DFT results

Calculations on K$_4$BeP$_2$ [R-3m, #166] with r²SCAN yield a unit cell volume (hexagonal axes) of 675.7 Å³ and a number of formula units Z of 3. With r²SCAN, we obtain for Ca5Ga2N4 [Cmce] a unit cell volume of 767.4 Å³ and a number of formula units Z of 4. Calculations on AcAgOTe [P4/nmm] with MACE-MPA-0+D3(BJ) (machine-learned potential) yield a unit cell volume of 177.1 Å³ and a number of atoms in the cell of 8. With r²SCAN, we obtain for hexagonal close-packed tantalum a unit cell volume of 37.19 Å³, a number of atoms in the cell of 2 and a volume per atom of 18.59 Å³. With r2SCAN+rVV10, we obtain for CuHgSCl [Pbam] a unit cell volume of 701.4 Å³ and a number of formula units Z of 8. With r²SCAN, we obtain for LaNi$_2$Si$_2$ [P4/nmm, #129] a unit cell volume of 160.8 Å³ and a number of atoms in the cell of 10. With r²SCAN, we obtain for Li$_4$TlBiO$_6$ [C2, #5] a unit cell volume of 257.0 Å³ and a number of atoms in the cell of 24. With PBEsol, we obtain for BaZnAl2 [R-3m] a unit cell volume (hexagonal axes, 12 atoms) of 302.6 Å³ and a volume per atom of 25.22 Å³. Calculations on Au3In2 [P-3m1] with PET-OMat-S (machine-learned potential) yield a unit cell volume of 110.0 Å³, a number of formula units Z of 1 and a volume per atom of 21.99 Å³. With PBE, we obtain for ScFe10Si2 [Immm] a unit cell volume (Z = 2) of 318.8 Å³. Calculations on Ca$_{16}$HfGe$_{15}$O$_{48}$ [P-1, #2] with r2SCANh yield a unit cell volume of 832.8 Å³, a number of atoms in the cell of 80 and a volume per atom of 10.41 Å³. Calculations on Hg$_2$SnF$_6$ [P-1, #2] with r2SCAN+rVV10 yield a unit cell volume of 143.6 Å³ and a number of atoms in the cell of 9. Calculations on Mg$_3$NF$_3$ [Pm-3m, #221] with r2SCAN+rVV10 yield a unit cell volume of 73.78 Å³ and a number of atoms in the cell of 7. Calculations on Ca$_3$MgSnTe$_5$ [P3m1, #156] with r2SCAN+rVV10 yield a unit cell volume of 326.4 Å³ and a number of formula units Z of 1. Calculations on Sr3As2O4Te2 [R-3m] with rVV10 yield a unit cell volume (hexagonal axes, 33 atoms) of 668.7 Å³. Calculations on Nb4C3 [R3m] with PBEsol yield a unit cell volume (hexagonal axes) of 256.8 Å³ and a number of atoms in the cell of 21.